Simulation summary

LiLa2VO6 in P-1 by DFT-r2SCAN => mean longitudinal polar phonon 55 meV
SrGeOS in Pbcm by DFT-r2SCAN => mean longitudinal polar phonon 46 meV
Cu<sub>2</sub>ZnSiSe<sub>2</sub>S<sub>2</sub> in C2 by DFT-r2SCAN => mean longitudinal polar phonon 34 meV
HoBi2O4Cl in P4/mmm by DFT-r2SCAN => mean longitudinal polar phonon 48 meV